First-principles data

Compound; Space group; Theory; Volume of the unit cell [Å³]; Number of formula units Z
Al4P3As; I-42m; GFN1-xTB (tight binding); 342.8; 2